Simulation summary

compound; symmetry; method; result
Zr4Ga5Al; P4/m; r2SCAN meta-GGA; "hull distance 91 meV atom⁻¹; E_coh per atom 4.65 eV atom⁻¹; total DOS at the Fermi energy 0.49 per eV per atom; band-structure Sommerfeld coefficient γ_band 11.7 mJ/(mol K²); theoretical density 6.68 g/cm3"
CuIn3As2Te2; P-4m2; r2SCAN+rVV10; "hull distance 1 meV atom⁻¹; E_coh per atom 3.25 eV atom⁻¹; total DOS at the Fermi energy 0.002 per eV per atom; band-structure Sommerfeld coefficient γ_band 0.032 mJ/(mol K²); theoretical density 5.82 g/cm3; DFT+SOC formation energy -0.343 eV atom⁻¹"
Mg3Zn5Ga6; Pmmn; r2SCAN meta-GGA; "hull distance 53 meV atom⁻¹; E_coh per atom 2.16 eV atom⁻¹; total DOS at the Fermi energy 0.28 per eV per atom; band-structure Sommerfeld coefficient γ_band 9.4 mJ/(mol K²); theoretical density 5.70 g/cm3"
Nb2V2GeSi; P4mm; r2SCAN meta-GGA; "hull distance 26 meV atom⁻¹; E_coh per atom 5.73 eV atom⁻¹; total DOS at the Fermi energy 0.41 per eV per atom; band-structure Sommerfeld coefficient γ_band 5.82 mJ/(mol K²); theoretical density 7.17 g/cm3"
MoNiIr2; Pmmn; r2SCAN meta-GGA; "hull distance 0.0 meV atom⁻¹; E_coh per atom 6.41 eV atom⁻¹; total DOS at the Fermi energy 0.67 per eV per atom; band-structure Sommerfeld coefficient γ_band 6.28 mJ/(mol K²); theoretical density 16.48 g/cm3; DFT+SOC formation energy -0.278 eV atom⁻¹"
CaCo3Pd4O12; Im-3; r2SCAN+U; "hull distance 113 meV atom⁻¹; total DOS at the Fermi energy 0.37 per eV per atom; band-structure Sommerfeld coefficient γ_band 17.4 mJ/(mol K²); theoretical density 6.55 g/cm3"
La3Zn2Si3; Cmcm; r2SCAN meta-GGA; "hull distance 75 meV atom⁻¹; E_coh per atom 4.26 eV atom⁻¹; total DOS at the Fermi energy 0.69 per eV per atom; band-structure Sommerfeld coefficient γ_band 12.96 mJ/(mol K²); theoretical density 5.61 g/cm3"
Mg6RhAu2; P-3m1; r2SCAN meta-GGA; "hull distance 84 meV atom⁻¹; E_coh per atom 2.91 eV atom⁻¹; total DOS at the Fermi energy 0.33 per eV per atom; band-structure Sommerfeld coefficient γ_band 7.11 mJ/(mol K²); theoretical density 6.65 g/cm3; DFT+SOC formation energy -0.409 eV atom⁻¹"
Hf5TiN6; C2/m; r2SCAN meta-GGA; "hull distance 40 meV atom⁻¹; E_coh per atom 7.32 eV atom⁻¹; total DOS at the Fermi energy 0.32 per eV per atom; band-structure Sommerfeld coefficient γ_band 9.1 mJ/(mol K²); theoretical density 12.55 g/cm3; DFT+SOC formation energy -1.878 eV atom⁻¹"
CaPt4P2; P42/mnm; r2SCAN meta-GGA; "hull distance 121 meV atom⁻¹; E_coh per atom 5.27 eV atom⁻¹; total DOS at the Fermi energy 0.37 per eV per atom; band-structure Sommerfeld coefficient γ_band 6.16 mJ/(mol K²); theoretical density 12.95 g/cm3; DFT+SOC formation energy -0.731 eV atom⁻¹"
Ru2SnGe; P4/mmm; r2SCAN meta-GGA; "hull distance 92 meV atom⁻¹; E_coh per atom 5.04 eV atom⁻¹; total DOS at the Fermi energy 0.19 per eV per atom; band-structure Sommerfeld coefficient γ_band 1.80 mJ/(mol K²); theoretical density 10.83 g/cm3; DFT+SOC formation energy -0.103 eV atom⁻¹"
BaBi2; P21/m; r2SCAN+rVV10; "hull distance 0.0 meV atom⁻¹; E_coh per atom 3.26 eV atom⁻¹; total DOS at the Fermi energy 0.12 per eV per atom; band-structure Sommerfeld coefficient γ_band 0.84 mJ/(mol K²); theoretical density 8.22 g/cm3; DFT+SOC formation energy -0.823 eV atom⁻¹"
LaPd2Zn9; I41/amd; r2SCAN meta-GGA; "hull distance 0.0 meV atom⁻¹; E_coh per atom 2.54 eV atom⁻¹; total DOS at the Fermi energy 0.46 per eV per atom; band-structure Sommerfeld coefficient γ_band 13.0 mJ/(mol K²); theoretical density 8.12 g/cm3"
CaNi2Rh3; P6/mmm; r2SCAN meta-GGA; "hull distance 96 meV atom⁻¹; E_coh per atom 4.75 eV atom⁻¹; total DOS at the Fermi energy 1.04 per eV per atom; band-structure Sommerfeld coefficient γ_band 14.64 mJ/(mol K²); theoretical density 8.34 g/cm3"
TiNbGe2As2; P4mm; r2SCAN meta-GGA; "hull distance 61 meV atom⁻¹; E_coh per atom 4.66 eV atom⁻¹; total DOS at the Fermi energy 0.28 per eV per atom; band-structure Sommerfeld coefficient γ_band 3.96 mJ/(mol K²); theoretical density 7.19 g/cm3"
Sc6PtBi2; P-62m; r2SCAN meta-GGA; "hull distance 14 meV atom⁻¹; E_coh per atom 4.60 eV atom⁻¹; total DOS at the Fermi energy 0.67 per eV per atom; band-structure Sommerfeld coefficient γ_band 14.22 mJ/(mol K²); theoretical density 6.94 g/cm3; DFT+SOC formation energy -0.756 eV atom⁻¹"